Simulation summary

- cubic TaMnFeAl (100) (F-43m, No. 216), MnFe termination above TaAl: r2SCAN meta-GGA work function 3.70 eV
- cubic Sc6Sn2O (110) (Fm-3m, No. 225), 4 Sc termination above Sc2Sn2O: r2SCAN meta-GGA work function 3.14 eV
- orthorhombic Y3Co (100) (Pnma, No. 62), 3.4 Å thick layer: HSE06 hybrid DFT work function 2.69 eV
- orthorhombic Mg5TiZn6 (001) (Cmmm, No. 65), 3 Zn termination above Mg2Ti: r2SCAN meta-GGA work function 3.86 eV
- cubic Ti4ON3 (210) (Pm-3m, No. 221), Ti2N2 termination above Ti2ON: r2SCAN meta-GGA work function 2.92 eV
- tetragonal Sc2MgPd4Al (101) (P4/mmm, No. 123), 2 Pd termination above MgAl: r2SCAN meta-GGA work function 4.21 eV
- tetragonal CaPb (110) (P4/mmm, No. 123), 5.0 Å thick layer: HSE06 hybrid DFT work function 2.67 eV
- Ni2AsSe2, sheet, bilayer, parallel stacking, Se over As: MVS work function 5.68 eV
- hexagonal CrRu3 (0001) (P6_3/mmc, No. 194), 6.3 Å thick layer: r2SCAN meta-GGA (remark: doubtful) work function 4.66 eV
- tetragonal La2Ag3InGa4 (001) (P-4m2, No. 115), a half-occupied layer of La termination above Ga: r2SCAN meta-GGA work function 2.74 eV
- tetragonal RhPt (110) (I4_1/amd, No. 141), 5.4 Å thick layer: rev-vdW-DF2 work function 5.38 eV
- rhombohedral Sc2AsSe (10-11) (R-3m, No. 166), Se termination above Sc: r2SCAN meta-GGA work function 4.55 eV
- hexagonal Zr5ZnSb3 (10-11) (P6_3/mcm, No. 193), Zn termination above Zr: r2SCAN meta-GGA work function 3.71 eV
- LuCu2Si2 (I4/mmm), (103) surface, ending in Cu over Si: r2SCAN meta-GGA work function 4.37 eV
- monoclinic Y6PtS5 (10-1) (C2/m, No. 12), Y6PtS5 termination above Y6PtS5: r2SCAN meta-GGA work function 2.73 eV
- tetragonal Nb2OsB2 (212) (P4/mnc, No. 128): DFT (PBEsol) work function 4.43 eV
- tetragonal Fe2BeSi (312) (I4/mmm, No. 139): r2SCAN meta-GGA work function 4.42 eV
- C40 VSi2 (11-21): r2SCAN meta-GGA work function 4.42 eV [experimental value: VSi2 (P6222): work function = 3.2 eV (298 K)]
- cubic NbBe (211) (Pm-3m, No. 221): r²SCAN+rVV10 work function 3.54 eV
- Ti4RuPd (P4/mmm), (101) surface, 5.8 Å film: MVS work function 3.32 eV
- CaAuSi (Imm2), (001) surface, ending in Ca over 2 Si: r2SCAN meta-GGA work function 2.67 eV
- tetragonal TaMoC (001) (P4/nmm, No. 129), TaC termination above Mo: r2SCAN meta-GGA work function 3.98 eV
- tetragonal GdCo2Si2 (101) (I4/mmm, No. 139), Si termination above Co: r2SCAN meta-GGA work function 4.93 eV
- SrMg2Ag (Cmcm), (001) surface, 4.2 Å film: HSE06 hybrid DFT work function 2.88 eV